First-principles data

## Pnma Cd2GeAs4(001) on Pm-3m SrMnO3(100)
r2SCAN+rVV10 results
work of interfacial separation: 1.51 J/m^2
smallest cross-interface atomic separation: 2.27 Å
interface dipole potential: -1.59 eV

## orthorhombic Sn₂GePb₅ (Cmm2)
PET-OMAD-S (machine-learned potential) results
volume: 37.1 Å3/atom

## C5N4 (R3c), +1% biaxial strain in the (11-20) plane
HSE12 results
theoretical direct band gap: 8.177 eV
median photon energy of the optical transitions: 10.90 eV

## cubic AlFeMnTi (F4̄3m)
r2SCAN meta-GGA results
theoretical energy band gap: 0.00 eV

## Si/Ge₀.₁₅₆₂₅Si₀.₈₄₃₇₅ on a (001) Si₀.₇₅Ge₀.₂₅ substrate
HSE06 with spin–orbit coupling results
conduction band lineup (Ge0.15625Si0.84375 measured from Si): 0.127 eV
valence band lineup (Si measured from Ge0.15625Si0.84375): -0.078 eV
theoretical E_g(Si): 0.961 eV
theoretical E_g(Ge0.15625Si0.84375): 1.009 eV

## Y4PtAg3 (P4/mmm)
r2SCAN meta-GGA results
DOS at the Fermi level (SOC included): 0.61 per eV per atom

## KErTe2 (R-3m), (11-20) surface, 4.4 Å film
HSE06 hybrid DFT results
theoretical energy band gap: 2.88 eV

## tetragonal Ga₄ZnPt₃Ba₂ (P4̄m2)
r2SCAN meta-GGA results
ρ: 9.42 g/cm^3

## cubic Ir₃Fe (I4̄3m)
r2SCAN meta-GGA results
net spin moment: 0.68 μ_B/atom

## monoclinic Ti₂La₂O₇ (C2/m)
DD-r2SCANH with spin-orbit coupling results
offset of the lowest direct gap above the band gap computed with DD-r²SCANH: 0.08 eV

## rhombohedral Rh₄Fe₃Mg (R3̄m)
r2SCAN meta-GGA results
Mg-site V_zz: 0.15 ×10²¹ V/m²
η_Q(Mg): 0.00
Mg quadrupolar coupling magnitude: 0.700 MHz
position of the highest-frequency peak in the magnesium NQR spectrum: 0.210 MHz

## rhombohedral Bi₂HgRb₂Cs₂ (R3̄m), (112̄0) face, slab thickness = 15.9 Å
DFT (PBEsol) results
surface EA: 2.46 eV

## monoclinic ULi₂Cs₂Te₄ (C2/m)
r2SCAN+rVV10 results
Cs-site V_zz: -4.67 ×10²¹ V/m²
η_Q(Cs): 0.10
Cs quadrupolar coupling magnitude: 0.387 MHz
position of the highest-frequency peak in the cesium NQR spectrum: 0.083 MHz
Li-site V_zz: -0.035 ×10²¹ V/m²
η_Q(Li): 0.51

## tetragonal CoPuBC (P4/nmm)
r2SCAN meta-GGA results
450 nm reflectance: 47 %
550 nm reflectance: 52 %
633 nm reflectance: 54 %
650 nm reflectance: 54 %

## tetragonal Pt₅ZrSb (P4/mmm)
AM05 results
theoretical energy band gap: 0.00 eV

## tetragonal Al₂TeSe₂ (I4₁md)
r2SCAN+rVV10 and r2SCAN results
maximum thickness-shear electromechanical coupling coefficient k²: 0.5 %
max. e31,f (clamped film): 0.12 C/m²
highest piezoelectric harvester figure of merit: 0.25 GPa

## tetragonal AlGa₃Ba (I4mm)
DFT (PBEsol) results
formation energy per atom: -0.43 eV per atom

## tetragonal CrAsO₄ (I4₁md)
r2SCAN+U results
energy offset ΔE to the next same-spin valence band: 0.13 eV

## monoclinic Ru₂Cu₃LiO₆ (C2/m)
r2SCAN with spin–orbit coupling results
magnetocrystalline anisotropy energy per unit volume: 0.28 MJ/m³
anisotropy energy E_ani: 0.12 meV per magnetic atom

## monoclinic In₂Pt₅S₆ (P2₁/c)
r2SCAN meta-GGA results
bulk modulus B: 70 GPa

## orthorhombic Ga₂Mg₅Ca (Immm)
r2SCAN meta-GGA results
average Ca Bader charge: 1.39 e
average Mg Bader charge: 1.12 e
average Ga Bader charge: -3.50 e

## C8H20Br4N2Pb (P21/c)
r2SCAN+rVV10 results
in-plane electron mass: 0.34 m_e
electron density-of-states effective mass: 1.0 m_e
N_C (300 K): 2.7e+19 cm^-3
energy separation to the next conduction band: 0.26 eV
hole effective mass m_h*: 0.67 m_e
hole effective mass parallel to the layers: 0.45 m_e

## cubic Na3SbSe4 (I-43m), at 3 GPa
DFT (PBEsol) results
remark: doubtful
static dielectric constant: 12.5

## hexagonal Bi₂RuTi₆ (P6̄2m)
r2SCAN meta-GGA results
volume: 18.8 Å3/atom